Calculated properties

crystal  space group  method  result
Hf$_2$CoIr$_2$CuGa$_2$  P$\bar{4}$m2, no. 115  r2SCAN meta-GGA  Hf 5d PDOS per atom integrated over occupied states 3.1; occupied Hf 5d band center relative to the Fermi level -3.24 eV; Co 3d PDOS per atom integrated over occupied states 7.8; occupied Co 3d band center relative to the Fermi level -2.34 eV; Ir 5d PDOS per atom integrated over occupied states 8.0; occupied Ir 5d band center relative to the Fermi level -3.23 eV
Sc$_6$Ge$_2$AsTe$_3$  C2/m, no. 12  r2SCAN meta-GGA  Te 5p PDOS per atom integrated over occupied states 4.7; occupied Te 5p band center relative to the Fermi level -3.84 eV
indium aluminum antimonide (In$_2$AlSb$_3$)  I$\bar{4}$m2, no. 119  r2SCAN+rVV10  In 5s PDOS per atom integrated over occupied states 1.1; occupied In 5s band centre relative to the VBM -5.95 eV; In 5p PDOS per atom integrated over occupied states 1.9; Al 3p PDOS per atom integrated over occupied states 1.9; Sb 5s PDOS per atom integrated over occupied states 1.5; occupied Sb 5s band centre relative to the VBM -9.43 eV
Cs3RbAu2Sb2  Pm  r2SCAN+rVV10  Cs 5p PDOS per atom integrated over occupied states 6.0; occupied Cs 5p band centre relative to the VBM -9.83 eV; Rb 4p PDOS per atom integrated over occupied states 6.0; occupied Rb 4p band centre relative to the VBM -12.38 eV; Au 5d PDOS per atom integrated over occupied states 9.8; occupied Au 5d band centre relative to the VBM -3.78 eV
NaFeP$_2$O$_8$  P$\bar{1}$, no. 2  r2SCAN+U  Fe 3d PDOS per atom integrated over occupied states 5.6; occupied Fe 3d band centre relative to the VBM -5.81 eV; P 3p PDOS per atom integrated over occupied states 1.1; occupied P 3p band centre relative to the VBM -5.07 eV; O 2p PDOS per atom integrated over occupied states 4.9; occupied O 2p band centre relative to the VBM -3.06 eV
cesium lead uranium sulfide (Cs$_2$PbUS$_4$)  P2/m, no. 10  r2SCAN+rVV10  U 5f PDOS per atom integrated over occupied states 2.9; occupied U 5f band centre relative to the VBM -0.90 eV; S 3p PDOS per atom integrated over occupied states 4.8; occupied S 3p band centre relative to the VBM -2.73 eV
BiTi$_4$N$_2$S  P$\bar{6}$m2, no. 187  r2SCAN meta-GGA  Bi 6s PDOS per atom integrated over occupied states 1.7; occupied Bi 6s band center relative to the Fermi level -11.92 eV; Bi 6p PDOS per atom integrated over occupied states 3.3; occupied Bi 6p band center relative to the Fermi level -3.84 eV; Ti 3d PDOS per atom integrated over occupied states 2.8; occupied Ti 3d band center relative to the Fermi level -2.74 eV
RbAg2SbS4  P3221  r2SCAN+rVV10  Sb 5p PDOS per atom integrated over occupied states 2.5; S 3p PDOS per atom integrated over occupied states 4.8; occupied S 3p band centre relative to the VBM -2.72 eV
C22H26CdN8O6  P-1  r2SCAN+rVV10  Cd 4d PDOS per atom integrated over occupied states 10; occupied Cd 4d band centre relative to the VBM -6.47 eV; C 2p PDOS per atom integrated over occupied states 2.8; occupied C 2p band centre relative to the VBM -4.78 eV; O 2p PDOS per atom integrated over occupied states 4.5; occupied O 2p band centre relative to the VBM -3.48 eV
calcium tantalum tungsten oxide (Ca$_2$TaWO$_6$)  R3, no. 146  r2SCAN+U  Ta 5d PDOS per atom integrated over occupied states 2.4; occupied Ta 5d band centre relative to the VBM -5.89 eV; W 5d PDOS per atom integrated over occupied states 4.0; occupied W 5d band centre relative to the VBM -3.12 eV; O 2p PDOS per atom integrated over occupied states 5.1; occupied O 2p band centre relative to the VBM -4.53 eV
strontium rhodium copper germanide (Sr$_2$RhCu$_3$Ge$_4$)  P$\bar{4}$m2, no. 115  r2SCAN meta-GGA  Rh 4d PDOS per atom integrated over occupied states 8.5; occupied Rh 4d band center relative to the Fermi level -2.66 eV; Cu 3d PDOS per atom integrated over occupied states 9.7; occupied Cu 3d band center relative to the Fermi level -3.43 eV; Ge 4s PDOS per atom integrated over occupied states 1.6; occupied Ge 4s band center relative to the Fermi level -8.65 eV
cesium lead fluoride (Cs$_2$PbF$_4$)  I4/mmm, no. 139  r2SCAN meta-GGA  Cs 5p PDOS per atom integrated over occupied states 5.9; occupied Cs 5p band centre relative to the VBM -7.67 eV; Pb 6s PDOS per atom integrated over occupied states 1.9; occupied Pb 6s band centre relative to the VBM -5.40 eV; Pb 6p PDOS per atom integrated over occupied states 0.7; occupied Pb 6p band centre relative to the VBM -4.39 eV
Cr$_2$Pd$_6$Au intermetallic  Fmmm, no. 69  r2SCAN meta-GGA  Cr 3d PDOS per atom integrated over occupied states 4.8; occupied Cr 3d band center relative to the Fermi level -1.82 eV; Pd 4d PDOS per atom integrated over occupied states 9.3; occupied Pd 4d band center relative to the Fermi level -2.68 eV; Au 5d PDOS per atom integrated over occupied states 9.7; occupied Au 5d band center relative to the Fermi level -4.64 eV
Pd9Cu2Bi  P4/mmm  r2SCAN meta-GGA  Bi 6p PDOS per atom integrated over occupied states 2.9; occupied Bi 6p band center relative to the Fermi level -4.66 eV
YbFe$_6$Ga$_6$ intermetallic  Immm, no. 71  r2SCAN meta-GGA  Yb 5d PDOS per atom integrated over occupied states 2.5; occupied Yb 5d band center relative to the Fermi level -3.55 eV; Yb 4f PDOS per atom integrated over occupied states 13.6; occupied Yb 4f band center relative to the Fermi level -0.36 eV; Fe 3d PDOS per atom integrated over occupied states 6.8; occupied Fe 3d band center relative to the Fermi level -2.39 eV
NbPdAu  I4mm  r2SCAN meta-GGA  Nb 4d PDOS per atom integrated over occupied states 4.2; occupied Nb 4d band center relative to the Fermi level -2.40 eV; Pd 4d PDOS per atom integrated over occupied states 9.2; occupied Pd 4d band center relative to the Fermi level -3.22 eV; Au 5d PDOS per atom integrated over occupied states 9.6; occupied Au 5d band center relative to the Fermi level -5.02 eV